Task: estimate the r2SCAN+rVV10 result for HgSb2S4 [C2/m, monoclinic].
Answer: sulfur 3p band centre (filled states only, valence band top at zero) -2.59 eV

Q: What does r2SCAN+rVV10 give for Cd2As3I [C2/c, monoclinic]?
A: The iodine 5p band centre (filled states only, valence band top at zero) is -2.51 eV.

Q: What does r2SCAN+rVV10 give for K3SnBr6 [R-3, rhombohedral]?
A: The bromine 4p band centre (filled states only, valence band top at zero) is -2.33 eV.

Task: estimate the r2SCAN+rVV10 result for Ga2TeS2 [I41md, tetragonal].
Answer: tellurium 5p band centre (filled states only, valence band top at zero) -1.41 eV, number of electrons in occupied 3p states per S atom 4.5 and sulfur 3p band centre (filled states only, valence band top at zero) -3.03 eV

Task: estimate the r2SCAN+rVV10 result for RbPuGeTe3 [P21/m].
Answer: germanium 4s band centre (filled states only, valence band top at zero) -7.65 eV, number of electrons in occupied 4p states per Ge atom 2.3, number of electrons in occupied 5s states per Te atom 1.7, tellurium 5s band centre (filled states only, valence band top at zero) -10.66 eV, number of electrons in occupied 5p states per Te atom 4.4 and tellurium 5p band centre (filled states only, valence band top at zero) -2.12 eV

Task: estimate the r2SCAN+rVV10 result for Ag2HgSnTe2S2 [C2, monoclinic].
Answer: sulfur 3p band centre (filled states only, valence band top at zero) -3.30 eV

Q: What does r2SCAN+rVV10 give for K2CeAg2Se4 [C2/m, monoclinic]?
A: The cerium 4f band centre (filled states only, valence band top at zero) is -1.08 eV, the number of electrons in occupied 4p states per Se atom is 4.8 and the selenium 4p band centre (filled states only, valence band top at zero) is -2.23 eV.

Q: What does r2SCAN+rVV10 give for Rb3Ba2NpSe6 [C2/m, monoclinic]?
A: The neptunium 5f band centre (filled states only, valence band top at zero) is -0.87 eV, the number of electrons in occupied 4p states per Se atom is 5.0 and the selenium 4p band centre (filled states only, valence band top at zero) is -1.19 eV.

Task: estimate the r2SCAN+rVV10 result for Rb2HfI5Br [I4mm].
Answer: bromine 4p band centre (filled states only, valence band top at zero) -2.38 eV

Task: estimate the r2SCAN meta-GGA result for AuInS2 [R-3m].
Answer: sulfur 3p band centre (filled states only, valence band top at zero) -2.92 eV

Task: estimate the r2SCAN+rVV10 result for C10H15As5Cu2FeI2 [P-1, triclinic].
Answer: arsenic 4s band centre (filled states only, valence band top at zero) -10.19 eV, number of electrons in occupied 4p states per As atom 3.3, number of electrons in occupied 1s states per H atom 0.7, hydrogen 1s band centre (filled states only, valence band top at zero) -5.83 eV, number of electrons in occupied 5p states per I atom 5.5 and iodine 5p band centre (filled states only, valence band top at zero) -2.50 eV

Task: estimate the r2SCAN+rVV10 result for Cs3PbCd2Br9 [P-3m1, trigonal].
Answer: cadmium 4d band centre (filled states only, valence band top at zero) -7.82 eV, number of electrons in occupied 4p states per Br atom 5.6 and bromine 4p band centre (filled states only, valence band top at zero) -1.78 eV

Task: estimate the r2SCAN+rVV10 result for Fr2BiCuBr6 [Fm-3m].
Answer: bromine 4p band centre (filled states only, valence band top at zero) -3.01 eV

Q: What does r2SCAN+rVV10 give for RbTlSnTe2 [C2/m, monoclinic]?
A: The tin 5s band centre (filled states only, valence band top at zero) is -6.43 eV, the number of electrons in occupied 5p states per Sn atom is 2.2, the number of electrons in occupied 5s states per Te atom is 1.8, the tellurium 5s band centre (filled states only, valence band top at zero) is -10.74 eV, the number of electrons in occupied 5p states per Te atom is 4.5 and the tellurium 5p band centre (filled states only, valence band top at zero) is -2.02 eV.

Q: What does r2SCAN+rVV10 give for Ba3Sn2As4 [P21/c]?
A: The arsenic 4s band centre (filled states only, valence band top at zero) is -9.80 eV, the number of electrons in occupied 4p states per As atom is 4.4 and the arsenic 4p band centre (filled states only, valence band top at zero) is -1.57 eV.

Task: estimate the r2SCAN+rVV10 result for AgInGa2Br8 [P-3, trigonal].
Answer: gallium 4s band centre (filled states only, valence band top at zero) -7.69 eV, number of electrons in occupied 4p states per Ga atom 1.6, number of electrons in occupied 4p states per Br atom 5.3 and bromine 4p band centre (filled states only, valence band top at zero) -2.09 eV